- Hf₁₂Si₁₃ (No. 10): r²SCAN unit cell volume 853.0 Å³, number of formula units Z 2
- PdLaO₃ (No. 167): PBEsol unit cell volume (hexagonal axes) 377.1 Å³, number of formula units Z 6
- LiAsH₆ (No. 148): PBEsol unit cell volume (hexagonal axes, Z = 3) 193.7 Å³, volume per atom 8.071 Å³
- SnCu₃ (No. 59): PBE unit cell volume 117.3 Å³, number of atoms in the cell 8, volume per atom 14.67 Å³
- BiLa₂LiO₆ (No. 14): PBE unit cell volume 283.2 Å³, number of atoms in the cell 20, volume per atom 14.16 Å³
- MnRaO₂ (No. 15): r2SCAN+U unit cell volume 582.7 Å³, number of formula units Z 8
- Ta₃WN₂ (No. 44): PBE unit cell volume 156.2 Å³, number of formula units Z 2, volume per atom 13.02 Å³
- PtBa₄O₆ (No. 167): r2SCAN0 unit cell volume (hexagonal axes) 1137 Å³, number of formula units Z 6
- RuHfI₂Br₄ (No. 12): PET-MAD-S 1.6+D3(BJ) (machine-learned potential) unit cell volume (Z = 2) 493.1 Å³, volume per atom 30.82 Å³
- chalcopyrite silver indium telluride: PET-OMAD-S (machine-learned potential) unit cell volume 530.5 Å³, number of formula units Z 4
- Pt12Si5 (I4/m): r²SCAN unit cell volume 501.8 Å³, number of atoms in the cell 34, volume per atom 14.76 Å³
- C15 Fe₂Y (No. 227): r²SCAN unit cell volume (24 atoms) 398.9 Å³
- InZr₄O₂S (No. 187): PBEsol unit cell volume 124.2 Å³, number of formula units Z 1
- OsLaRa₂O₆ (No. 225): r2SCAN+rVV10 (remark: not the ground state) unit cell volume 645.9 Å³, number of atoms in the cell 40
- Ba3CrO5 (P4/mbm): r2SCAN+U unit cell volume (Z = 2) 292.1 Å³
- ordered CaTe₀.₅Se₀.₅ (No. 123): PBEsol unit cell volume (4 atoms) 113.8 Å³
- ThBeB5 (P4mm): r²SCAN unit cell volume (7 atoms) 73.64 Å³
- AgSbHf₂O₆ (No. 146): optB88-vdW (remark: doubtful: it relaxed to a cell whose proportions differ from the given one's by over 8%) unit cell volume (hexagonal axes) 422.2 Å³, number of atoms in the cell 30
- PbZnAg₂S₄ (No. 121): r²SCAN unit cell volume 378.1 Å³, number of atoms in the cell 16
- CuAu-I ordered In₀.₅Ga₀.₅As: revPBE unit cell volume 108.9 Å³, number of atoms in the cell 4
- Au₃Ti₂ (No. 12): MACE-MPA-0 (machine-learned potential) unit cell volume 172.4 Å³, number of formula units Z 2, volume per atom 17.24 Å³
- YGd₃O₆ (No. 148): r²SCAN unit cell volume (hexagonal axes) 934.8 Å³, number of atoms in the cell 60
- ordered In₀.₇₅Ga₀.₂₅P (No. 8): PBEsol unit cell volume 385.0 Å³, number of atoms in the cell 16
- VGeSi (F222): PBE unit cell volume 334.2 Å³, number of formula units Z 8, volume per atom 13.93 Å³